Simulation summary

Within r²SCAN, TiCrSi2 (Immm) is found to have a total spin moment of 0.00 μB/formula unit.